Simulation summary

r2SCAN with HSE06 band edges run on IrRu/SiO2 gate stack (remark: a learned potential made the glass; doubtful) finished: EF − Ev at the interface = 4.67 eV
DFT-r2SCAN run on bismuth titanium oxide Bi12TiO20 (space group I23, cubic) finished: enthalpy of formation = -1.5 eV/atom
r2SCAN with HSE06 band edges run on Y3Au3Sb4 (space group I-43d), interstitial Y finished: transition level ε(+3/+2) measured from the VBM = 0.75 eV, transition level ε(+3/+2) measured down from the CBM = 0.22 eV, transition level ε(+2/+1) measured from the VBM = 0.79 eV, transition level ε(+2/+1) measured down from the CBM = 0.18 eV, transition level ε(+1/0) measured from the VBM = 0.91 eV, transition level ε(+1/0) measured down from the CBM = 0.06 eV
DFT-r2SCAN run on lanthanum aluminum vanadium oxide LaAlV2O8 (space group P-3m1, trigonal) finished: pressure coefficient of the band gap dE_g/dP = 14.6 meV/GPa, calculated band-gap deformation potential dE_g/d ln V = -1.71 eV, calculated slope of the minimum direct gap vs. ln(V/V0) = -1.70 eV, bulk modulus (K) = 117 GPa
DFT-r2SCAN run on yttrium indium carbide Y6In2C (space group Fm-3m, cubic) finished: enthalpy of formation = -0.5 eV/atom
HSE06+D3 run on TeSe2 (space group P-3m1, trigonal) finished: calculated smallest direct band-gap energy Eg,dir = 0.06 eV, crystallographic density Dx = 6.25 g/cm^3, ΔE vs. competing phases = 42 meV atom⁻¹
DFT-HSE06 run on C7H3N3O4 (space group Pbcn) finished: calculated bandgap energy = 3.4 eV
r2SCAN+rVV10 run on calcium zinc telluride CaZn2Te3 (space group Cc, monoclinic), (101) slab finished: surface energy per unit area = 0.4 J m-2